DFT results

r2SCAN+U gives Cu1 O8 P2 Ti1 (space group P1) a net spin moment of 0.03 μ_B/atom. r2SCAN predicts that Co₃InC (cobalt indium carbide) (space group Pm3̄m) has a net spin moment of 0.60 μ_B/atom.